Computed values

At the r2SCAN+rVV10 with HSE06 band edges level, the V_S defect in AcBi3S6 in P21/m (crystallographic site 2e, x/a = 0.1, y/b = 0.25, z/c = 0.93) (remark: further charges may be stable) shows an E_ZPL (electron capture, initial charge +1) of 1.04 eV, a structural relaxation energy after a defect of charge +1 captures an electron of 0.49 eV, a mean phonon energy ħω for electron capture at q = +1 of 17 meV, a lower bound on the Huang–Rhys factor S for electron capture in charge state +1 of 28.3, a classical electron capture barrier ΔE_b (initial charge +1) of 0.16 eV and an E_em (radiative e⁻ capture, initial charge +1) of 0.55 eV.
At the DFT (r2SCAN) level, MgYPd5P2 in P4/mmm shows an average DOS within approximately ±0.4 eV of the Fermi level of 0.248 states/eV per atom.
According to vdW-DF2, TiGeSi in P4/mmm has a cell volume per atom of 17 Å^3/atom.
According to DFT (r2SCAN), CuPtO4 in P21/c has a saturation magnetization of 0.19 T and a spin polarization at the Fermi level of -93 %.
At the DFT (r2SCAN) level, BaCuGe in P213 shows a R(450 nm) of 49 %, a R(550 nm) of 51 %, a R(633 nm) of 44 % and a R(650 nm) of 44 %.
According to RPBE, the (01-12) surface of zirconium monoarsenide (ZrAs) in R3m has an adsorption energy of intact N2 (RPBE) of -0.88 eV.
At the HSE06, with r2SCAN's spin-orbit correction level, BiScO4 in P2/c (wavelength: 248, thickness: 2000, diameter: 50, bias: 3, gap: HSE06, bands: hse06) shows a calculated photodiode band gap of 2.62 eV.
According to r2SCAN+U+rVV10, TlMoBr5 in P-1 has a magnetic moment per atom of 0.3 μB per atom.
According to r2SCAN+rVV10, vacancy-ordered double perovskite Rb2TeBr6 in Fm-3m (remark: has imaginary modes; without LO-TO splitting) has a highest Γ-point phonon frequency of 196 cm-1.
According to r2SCAN+rVV10, GeS in Imm2 has a magnitude of e²qQ/h at the S site of 11.0 MHz and a highest pure quadrupole resonance frequency of sulfur of 5.52 MHz.
According to DFT (r2SCAN), La2Cu2Si in C2/m has a density of states at the Fermi level of 0.70 per eV per atom.
At the DFT (r2SCAN) level, Ca2LaSnO in P4/mmm shows a L* (CIELAB colour) of 68, an a* value of -2, a color parameter b* of -4 and a CIE 1976 a,b chroma of 4.